When MnAsS₄ in C2/m is calculated with rev-vdW-DF2, the unit cell volume is 226.3 Å³ and the number of formula units Z is 2.
When Hf2TiAl in Fm-3m is calculated with DFT (PBEsol), the volume of the unit cell is 299.8 Å³, the number of atoms in the cell is 16 and the volume per atom is 18.74 Å³.